First-principles data

SnAlPd₂ (No. 123) by DFT (r2SCAN) => unscreened plasma energy of free electrons 6.28 eV, least unscreened plasma energy over polarisations 4.80 eV, lowest plasmon 16.58 eV, plasmonic quality −ε1/ε2 at 633 nm 0.50, sunlight absorbed by an opaque piece 33 %, daylight through a 10 nm film 25 %
Ni3Sn-type InTi₃ by DFT (LDA) => calculated band gap 0.0 eV